DFT results

Rb$_2$LiAlH$_6$ in P-3m1, no. 164 | WC | mean electron mass: 0.44 m_e
NaUCl$_6$ in C2/m, no. 12 | r2SCAN+rVV10 | electrons per atom (filled shells, U 6d): 2.5 | electrons per atom (filled shells, U 5f): 2.7 | band centre from the valence band top (filled shells, U 5f): -1.27 eV | electrons per atom (filled shells, Cl 3p): 5.3 | band centre from the valence band top (filled shells, Cl 3p): -2.19 eV
LuRh$_4$B$_4$ in P4$_2$/nmc, no. 137 | r²SCAN | wavelength (dip in reflectance): 490 nm | reflectance (dip in reflectance): 48 %
Mn$_2$Fe$_3$ in Fmmm, no. 69, P = 12 GPa | HSE06 (remark: doubtful: the cell isn't fully relaxed) | density of states within about 0.2 eV of the Fermi level: 0.498 states/eV per atom | spin polarisation near the Fermi level: -61.28 % | largest spin moment on one atom: 3.540 μB
Pd2CuZn in C2/m | r²SCAN | lowest optical phonon at the zone centre (negative if imaginary): 116.9 cm⁻¹
BaLu$_2$O$_4$ in Fd-3m, no. 227 | r²SCAN | energy of formation: -3.53 eV/atom
SrLaFeVO6 in P1 | r2SCAN+U | mean Bader basin volume (Sr): 15.2 Å³ | mean Bader basin volume (La): 17.5 Å³ | mean Bader basin volume (Fe): 7.2 Å³ | mean Bader basin volume (V): 6.7 Å³ | mean Bader basin volume (O): 12.0 Å³
Mn$_2$CoPo$_3$ in P6$_3$/mcm, no. 193 | r2SCAN with spin-orbit coupling, self-consistent | self-consistent anisotropy constant K in r2SCAN: 12.40 MJ/m³ | self-consistent anisotropy energy per magnetic atom in r2SCAN: 3.834 meV